{"formula": "Zn₂Na₂Si₂O₇", "sg": "Ama2", "xc": "DFT-r2SCAN", "total magnetic moment [μB per formula unit]": 0.00}
{"formula": "CuPt₅Rh₄", "sg": "P4/mmm", "xc": "DFT-r2SCAN", "net moment [μB/formula unit]": 0.47}
{"formula": "SrCo₃O₁₃P₃", "sg": "P2₁/m", "xc": "r2SCAN+U", "magnetic moment [μB/formula unit]": 0.00}
{"formula": "Pb4SeS3", "sg": "R-3m", "xc": "DFT-r2SCAN", "total spin moment [μB per formula unit]": 0.00}
{"formula": "Ba2LaRuO6", "sg": "R-3", "xc": "mBJ", "remark": "other calculations of this phase find no net moment", "magnetic moment [μB/formula unit]": 3.0}
{"formula": "Mo₂LaP₂", "sg": "I4/mmm", "xc": "DFT-r2SCAN", "net magnetic moment [μB/formula unit]": 0.00}
{"formula": "YCaSe₄", "sg": "P4mm", "xc": "optB86b-vdW", "magnetic moment per formula unit [μB]": 0.00}
{"formula": "Ba4ZnCuF12", "sg": "C2/m", "xc": "HSE12s", "remark": "another spin order may be lower", "magnetic moment [μB/formula unit]": 1.00}
{"formula": "Sn₈Ga₇Pt₈Te", "sg": "F-43m", "xc": "DFT-r2SCAN", "magnetic moment per formula unit [μB]": 0.00}
{"formula": "ScVGe2O7", "sg": "Cmme", "xc": "PBE+U", "magnetic moment [μB per formula unit]": 0.00}
{"formula": "CoSr₅P₄", "sg": "P2₁/m", "xc": "DFT-r2SCAN", "magnetic moment per formula unit [μB]": 0.00}
{"formula": "diiron silicide (Fe₂Si)", "sg": "Fmmm", "xc": "DFT-r2SCAN", "remark": "another spin order may be lower", "net magnetic moment [μB/formula unit]": 3.29}